Simulation summary

Cu5Sb [Cmmm] by r²SCAN -> volume 13 Å^3/atom
Sr3Al2As4 [C2/c] by HSE06 + SOC -> intrinsic thermopower at 900 K with a scattering rate proportional to the density of states 789 μV K⁻¹
Ag2ZnSiTe4 [I-4], electrons by HSE06 + SOC -> maximum S²σ/τ at room temperature for abs(S) ≥ 100 μV/K 5.4 ×10¹⁰ W/(m K² s)
La3Rh9B2As [P-3m1] by r²SCAN -> imaginary part of the interband dielectric function at 0.5 eV 9.1, imaginary part of the interband dielectric function at 0.75 eV 12, imaginary part of the interband dielectric function at 1 eV 17, imaginary part of the interband dielectric function at 1.25 eV 29, imaginary part of the interband dielectric function at 1.5 eV 35, imaginary part of the interband dielectric function at 2 eV 21
LaY2AlN [P4/mmm] by r²SCAN -> reflectance at 450 nm 53 %, reflectance at 550 nm 52 %, reflectance at 633 nm 54 %, reflectance at 650 nm 57 %
ZrNbO4(001) slab [C2/m], thickness t = 12.8 Å by HISS (remark: doubtful: a missing or small moment may come from starting with too little spin, or none) -> vacuum work function 2.2 eV
As2Se2S [R-3m] by HSE06 + SOC -> Seebeck coefficient S of the undoped material at 600 K -199 μV K⁻¹, Seebeck coefficient S of the undoped material at 900 K -116 μV K⁻¹
FeNi2(103) slab [I4/mmm] by r²SCAN -> vacuum work function 4.9 eV
Rb2CoPdCl6 [R-3m] by r2SCAN+U -> valence-band hole effective mass within the ab plane 2.5 mₑ, mh* along c 1.8 mₑ
wurtz-stannite Li2CdSiS4, p-type transport by r2SCAN + SOC -> highest power factor normalised by the relaxation time at room temperature 10 ×10¹⁰ W/(m K² s), highest power factor normalised by the relaxation time at 600 K 17 ×10¹⁰ W/(m K² s), highest power factor normalised by the relaxation time at 900 K 21 ×10¹⁰ W/(m K² s)
YCoC [P4/mmm] by r²SCAN -> EFG tensor eigenvalue Vzz for Y 15.0 ×10²¹ V/m², ηQ(Y) 0.00, EFG tensor eigenvalue Vzz for Co -8.21 ×10²¹ V/m², ηQ(Co) 0.00, Co quadrupolar coupling constant CQ (absolute value) 83.3 MHz, maximum cobalt nuclear quadrupole resonance (NQR) frequency 17.9 MHz
Ga4Hf3Sn2O16 [C2/m] by r²SCAN -> shear modulus 80 GPa, elastic modulus 209 GPa